PbTe (lead telluride) in Cmcm, #63 | LDA | conventional cell volume (8 atoms): 253.2 Å³ | volume per atom: 31.65 Å³
LuNiSi2 in Cmcm | r2SCAN | conventional cell volume (16 atoms): 246.6 Å³
Hf₃Zr₂BeSb₃ (hafnium zirconium beryllium antimonide) in P6₃/mcm, #193 | r²SCAN+rVV10 | conventional cell volume: 355.5 Å³ | number of formula units Z: 2 | volume per atom: 19.75 Å³
MgZn₂Ga intermetallic in P4/mmm, #123 | r2SCAN | conventional cell volume (4 atoms): 64.96 Å³
Hf5NbC3N3 in P3m1 | CHGNet 0.3.0 (machine-learned potential) | conventional cell volume (Z = 1): 143.5 Å³
Ni₃Pd intermetallic in Cmmm, #65 | PBE | conventional cell volume (8 atoms): 98.80 Å³
MgCdO₂ (magnesium cadmium oxide) in R3̄m, #166 | r²SCANh | conventional cell volume (hexagonal axes, 12 atoms): 133.0 Å³ | volume per atom: 11.08 Å³
Na2POF5 in Imm2 | HSE06 | conventional cell volume: 266.6 Å³ | number of formula units Z: 2 | volume per atom: 14.81 Å³
La1 Na2 S3 Sc1 Se1 in Pm, #6 | r²SCAN+rVV10 | conventional cell volume: 185.9 Å³ | number of formula units Z: 1
Gd3Ga5O12 in Ia-3d | revPBE | conventional cell volume: 1998 Å³ | number of atoms in the cell: 160
C4 Si3 Sn1 in Pmm2, #25 | r²SCAN+D3(BJ) | conventional cell volume (8 atoms): 91.70 Å³
Nb4Pd3PtGe4 in Pm | PET-OMat-S (machine-learned potential) | conventional cell volume (Z = 1): 194.4 Å³
Cd2Si2AsP3 in C2 | PBEsol | conventional cell volume (16 atoms): 344.8 Å³
Pb2HfTiO6 in Pmm2 | rVV10+U | conventional cell volume: 140.2 Å³ | number of atoms in the cell: 10
InAlN2 in P3m1 | PET-OMat-S (machine-learned potential) | conventional cell volume: 53.00 Å³ | number of atoms in the cell: 4 | volume per atom: 13.25 Å³
NpI₃ (neptunium iodide) in P6₃/m, #176 | r2SCAN | conventional cell volume: 314.3 Å³ | number of atoms in the cell: 8
ErPt3 in Pm-3m | rev-vdW-DF2 | conventional cell volume: 67.56 Å³ | number of atoms in the cell: 4 | volume per atom: 16.89 Å³
TaNiGa intermetallic in F4̄3m, #216 | SevenNet-l3i5 (machine-learned potential) | conventional cell volume: 187.8 Å³ | number of formula units Z: 4 | volume per atom: 15.65 Å³
KCeVCl₆ (potassium cerium vanadium chloride) in P3̄1c, #163 | r²SCAN+U+rVV10 | conventional cell volume: 528.7 Å³ | number of formula units Z: 2 | volume per atom: 29.37 Å³
Br1 Ca2 H2 I1 O2 in Cm, #8 | r2SCAN | conventional cell volume: 321.0 Å³ | number of formula units Z: 2
PtCo2Ge4 in R-3m | HISS | conventional cell volume (hexagonal axes, Z = 3): 303.9 Å³
Nb₆RhPt intermetallic in Pm3̄, #200 | vdW-DF-cx | conventional cell volume (Z = 1): 135.3 Å³
Sb1 Sc1 Se2 in C2/m, #12 | r²SCAN+rVV10 | conventional cell volume: 3851 Å³ | number of formula units Z: 36
C5 Mo3 Si1 Zr3 in P6₃mc, #186 | r2SCAN | conventional cell volume: 295.7 Å³ | number of formula units Z: 2